Calculated properties

Task: estimate the r2SCAN result for Zr2Si on c-BN(001).
Answer: interface energy 3.19 J/m²

Task: estimate the r2SCAN result for the Nb₃Ir/4H-SiC(0001̄) interface.
Answer: interface energy 1.66 J/m²